First-principles data

[r2SCAN meta-GGA] PdRuF6 (space group P-31c): unit cell volume (16 atoms) = 207.4 Å³